Computed values

According to SG4, Cu2HgIn2Se5 [Cm] has a volume of the unit cell of 499.5 Å³ and a number of formula units Z of 2.
At the PBEsol level, Sn₄Pb₂S₃Se₃ [P-3m1] shows a volume of the unit cell of 306.9 Å³ and a number of atoms in the cell of 12.
According to PBEsol, Ti₇HfSi₈ [Pmmm] has a volume of the unit cell (16 atoms) of 231.7 Å³ and a volume per atom of 14.48 Å³.
According to TM, TaNbW4Mo10 [P4/mmm] has a volume of the unit cell (16 atoms) of 254.0 Å³ and a volume per atom of 15.88 Å³.
According to r2SCAN+D4, Au₃BiS₃ [P6₃] has a volume of the unit cell (Z = 2) of 329.7 Å³.
At the PET-OMat-S (machine-learned potential) level, In₃S₄ [P-43m] shows a volume of the unit cell (Z = 1) of 202.1 Å³.
At the r2SCAN level, ThSrCl₆ [R-3] shows a volume of the unit cell (hexagonal axes) of 786.7 Å³, a number of formula units Z of 3 and a volume per atom of 32.78 Å³.
At the r2SCAN+rVV10 level, MgGeBi₂ [P-3m1] shows a volume of the unit cell of 260.3 Å³, a number of atoms in the cell of 8 and a volume per atom of 32.54 Å³.
At the PBEsol level, YbLaH₂O₄ [Pm] shows a volume of the unit cell (Z = 1) of 91.94 Å³.
At the r2SCAN level, Ir₂RuW [I-4m2] shows a volume of the unit cell (Z = 2) of 115.0 Å³ and a volume per atom of 14.37 Å³.
At the r2SCAN+rVV10 level, Ca3Bi2Sb [P63/mcm] shows a volume of the unit cell (Z = 2) of 402.2 Å³.
According to r2SCAN, AlRhFeTi [F-43m] has a volume of the unit cell (16 atoms) of 208.0 Å³.
According to r2SCAN, GaSc₃O [P6₃/mmc] has a volume of the unit cell (10 atoms) of 165.8 Å³ and a volume per atom of 16.58 Å³.
At the MACE-MPA-0 (machine-learned potential) level, Mn3FePd2Ni6 [Pmm2] shows a volume of the unit cell (12 atoms) of 150.2 Å³.
At the r2SCAN level, Be₃CuNb₂ [R-3m] shows a volume of the unit cell (hexagonal axes, 18 atoms) of 216.5 Å³.
At the PBEsol level, CdTi [P4/nmm] shows a volume of the unit cell of 72.68 Å³, a number of formula units Z of 2 and a volume per atom of 18.17 Å³.
According to r2SCAN, magnesium oxide (MgO) [P4₂/mnm] has a volume of the unit cell (Z = 4) of 98.35 Å³.
According to r2SCAN, W3Re [Fm-3m] has a volume of the unit cell (Z = 4) of 249.9 Å³.
At the r2SCAN+rVV10 level, FeScAlCrTe6 [P21/m] shows a volume of the unit cell of 1210 Å³ and a number of formula units Z of 4.
At the rVV10 level, AlPSiS [P3m1] shows a volume of the unit cell of 86.70 Å³ and a number of formula units Z of 1.
According to LDA, mercurous iodide (HgI) [F-43m] has a volume of the unit cell of 331.6 Å³ and a number of atoms in the cell of 8.
At the r2SCAN level, MgCdI4 [I-4] shows a volume of the unit cell of 519.1 Å³ and a number of formula units Z of 2.
According to LDA, MgTl₂F₄ [I4/mmm] has a volume of the unit cell (14 atoms) of 215.5 Å³ and a volume per atom of 15.40 Å³.
At the r2SCAN level, Fe₃Na₂O₈ [C2/m] shows a volume of the unit cell (Z = 2) of 288.9 Å³.